DFT results

According to PET-OMat-S (machine-learned potential), InGaAlAs3 in P3m1 has a unit cell volume (6 atoms) of 153.6 Å³. At the PET-OMAD-S (machine-learned potential) level, WIr5 in Cmmm shows a conventional cell volume (12 atoms) of 171.1 Å³ and a volume per atom of 14.26 Å³. According to r2SCAN+rVV10, VMoS4F in P-1 has a unit cell volume (42 atoms) of 758.1 Å³. At the DFT-r2SCAN level, Mg2Au2Ga in Immm shows a unit-cell volume of 187.3 Å³ and a number of formula units Z of 2.